LDA+U run on AlCrO₂Cl₂ (space group Pmm2) (remark: other calculations of this phase find no net moment) finished: total magnetic moment = 3.0 μB/formula unit